Simulation summary

Ba6In2N in Fm-3m, no. 225 by r2SCAN → formation energy -0.49 eV per atom
WTiS2Se2 in P-6m2, no. 187 by r²SCAN+D3(BJ) → formation energy -1.02 eV per atom